With HSE06 hybrid DFT, we obtain for Tl2FeP2O6 in C2/m a calculated least direct gap of 3.86 eV and a calculated band gap with spin-orbit coupling of 3.69 eV.